DFT results

At the r²SCAN level, Na3In2RhO6 (space group C2/m) shows a 5s orbital population per In atom (occupied states) of 0.6, an occupied In 5s band centre relative to the VBM of -5.65 eV, a 5p orbital population per In atom (occupied states) of 0.7, an occupied In 5p band centre relative to the VBM of -4.30 eV, a 4d orbital population per Rh atom (occupied states) of 7.4 and an occupied Rh 4d band centre relative to the VBM of -1.84 eV.
According to r2SCAN+U, CrBaKO4 (space group Pnma) has a magnetization of 0.10 T.
According to r²SCAN, beta-Ca3N2 has an E_form of -0.9 eV atom⁻¹. In the lab, Ca3N2 (Ia-3) shows a formation enthalpy of -439.3 kJ/mol (single crystal, 298 K).
According to r²SCAN, ThNCl (space group P4/nmm) has an ωLO,max of 633 cm⁻¹.